DFT results

Calculations on Mg2Cd3ZnO6 (space group C2) with MACE-MPA-0 (machine-learned potential) (remark: without LO-TO splitting) yield a maximum zone-center phonon frequency (no LO-TO splitting) of 580 cm-1.